DFT results

r²SCAN+rVV10 gives BrFHg4O2 (P1) a unit cell volume of 179.5 Å³ and a number of formula units Z of 1.
GGA-PBE gives cubic lanthanum oxyfluoride (F-43m) a volume of the unit cell of 191.5 Å³ and a number of atoms in the cell of 12.